Calculated properties

Rh4NiCu5 (#156), ε_biax = +1% in the (0001) plane; PBEsol; calculated electronic band gap 0.00 eV
CoTe (#194); HSE06; electronic DOS in a window of about ±0.4 eV centered on the Fermi energy 0.368 states/eV per atom
CaThGeTe (#123); r2SCAN+rVV10; mass per unit volume 6.61 g/cm^3; E_hull (compound itself excluded from the hull) 165 meV atom⁻¹; cohesive energy (E_coh) 5.03 eV/atom; electronic DOS g(EF) 0.11 per eV per atom
Sn(Se0.924O0.076)2 (#164), disordered solid solution; HSE06; calculated electronic band gap 1.40 eV
ordered Hf0.5Zr0.5Fe (#225); r2SCAN; ⟨V_Bader⟩(Hf) 14.4 Å^3; ⟨V_Bader⟩(Zr) 13.9 Å^3; ⟨V_Bader⟩(Fe) 17.4 Å^3
Be2ZrTiO6 (R-3); r2SCAN; mean atomic volume 9.8 Å³/atom
La2Ir3CuAs4 (#115); r2SCAN; reflectance (λ = 450 nm) 40 %; reflectance (λ = 550 nm) 36 %; reflectance (λ = 633 nm) 40 %; reflectance (λ = 650 nm) 41 %
InN (F-43m), O on N's site; r2SCAN with HSE06 band edges (remark: further charges may be stable; Its formation energy is below zero at every Fermi level, so either the crystal takes up this defect in bulk, or a competing phase that would limit it isn't listed); donor level (+1/0) above Ev 0.46 eV; donor level (+1/0) below Ec 0.01 eV
NaPb2AcSe4 (#139); r2SCAN+rVV10; mean force-constant self-term for Na 26 N/m; mean force-constant self-term for Pb 46 N/m; mean force-constant self-term for Ac 111 N/m; mean force-constant self-term for Se 63 N/m
VRh2Ir (Ama2); vdW-DF3-opt2; electronic DOS in a window of about ±0.2 eV centered on the Fermi energy 0.566 states/eV per atom
NaScP2S6 (#43), temp. 300 K; r2SCAN; ω at 50% κph accumulation 35 cm-1; ω at 90% κph accumulation 96 cm-1
LaAlO3(110) [Pm-3m]/Y2O3(110) [Ia-3] interface; r2SCAN+rVV10; work of separation W_sep 1.63 J/m2; d_min (film–substrate) 2.20 Å; interface dipole 1.20 eV
V5NiRu6 (Immm); r2SCAN; d ln M/d ln V 7.79; hydrostatic bulk modulus 253 GPa
TiCoGe (#189), pressurized to 2.5 GPa; r2SCAN; mean atomic volume 13.4 Å³/atom
ThMo2O8 (#87); r2SCAN; shear modulus G 26 GPa; Young's modulus E 61 GPa
chalcopyrite CuGaTe2 (#122); r2SCAN+rVV10; energy above the convex hull 0.0 meV atom⁻¹; cohesive energy (E_coh) 3.36 eV/atom; mass per unit volume 6.00 g/cm^3; E_form (SOC) -0.311 eV/atom [experiment: cohesive energy = 3.239 eV per atom (heat of atomization), density = 5.99 g/cm³ (chalcopyrite), formation enthalpy = -168.2 kJ/mol]